## Sr4RhZn3 (Pmm2, orthorhombic)
r2SCAN results
absorption of a small sphere in water (400 to 700 nm): 30 μm²/μm³
absorption of a small sphere in water (700 to 1350 nm): 7.4 μm²/μm³

## PuMnAl2 (Cmcm, orthorhombic)
r2SCAN results
net magnetic moment: 0.74 μB/atom

## niobium(110) in contact with calcium zirconate (001) (orthorhombic perovskite type)
r²SCAN+rVV10 with HSE06 band edges results
electron barrier: 0.89 eV

## MgCuAs (Pnma, orthorhombic), (210) slab
r2SCAN results
surface energy: 0.65 J/m2

## SrMoF6 (P-1, triclinic)
r²SCAN+U shifted to the HSE06 gap results
calculated onset above band gap: 2.19 eV
onset of direct absorption at 10 per μm: 5.88 eV
direct absorption at 589 nm: 0.00 per μm
efficiency of an ideal solar cell 0.5 μm thick by direct absorption: 0.3 %

## TiWO4 (P2/m), (001) surface, ending in O over Ti, O, O and W, from the bulk band edges
r²SCAN+U results
surface ionization energy: 6.03 eV

## WAlS3O (P-1, triclinic)
PBEsol results
volume: 17.3 Å³/atom

## Cu4In3AlSe8 (P1, triclinic)
r2SCAN results
highest phonon frequency: 353 cm-1
highest longitudinal phonon frequency at gamma: 352 cm-1
mean phonon frequency: 148 cm-1
Debye temperature of the mean phonon frequency: 284 K
widest phonon gap: 109 cm-1
zero point energy: 27.5 meV/atom

## SnAs4S7 (P21/m, monoclinic)
r²SCAN+rVV10 results
formation energy: -0.18 eV/atom

## Mg3CuAg4 (I4/mmm, tetragonal)
r2SCAN results
permittivity at 633 nm (ε1): -12
permittivity at 633 nm (ε2): 4.6

## Al2CS (P-4m2, tetragonal)
HSE06+SOC results
undoped Seebeck coefficient with scattering by density of states (600 K): -952 μV/K
undoped Seebeck coefficient with scattering by density of states (900 K): -678 μV/K

## L21 Co2CrGa, (111) slab, outermost layer Co, subsurface Ga
r2SCAN results
work function: 3.63 eV

## Sn4AsSe3 (I4/mmm, tetragonal)
r²SCAN+rVV10 results
states at the Fermi level: 0.34 per eV per atom

## Ta5VFe4 (P4/mmm, tetragonal)
r2SCAN results
electrons per atom (filled shells, Ta 5d): 4.0
band centre from the Fermi level (filled shells, Ta 5d): -2.61 eV
electrons per atom (filled shells, V 3d): 3.9
band centre from the Fermi level (filled shells, V 3d): -1.48 eV
electrons per atom (filled shells, Fe 3d): 6.8
band centre from the Fermi level (filled shells, Fe 3d): -2.15 eV

## Ti2RuIr (P4/mmm, tetragonal)
r2SCAN results
unscreened plasma energy of free electrons: 4.98 eV
least unscreened plasma energy over polarisations: 4.35 eV
lowest plasmon: 11.32 eV
sunlight absorbed by an opaque piece: 44 %
daylight through a 10 nm film: 14 %
width of hyperbolic range: 0.00 eV

## La2IrB10 (Pbam, orthorhombic)
r2SCAN results
states at Fermi level with spin-orbit coupling: 0.16 per eV per atom
cohesive energy with spin-orbit coupling: 6.52 eV/atom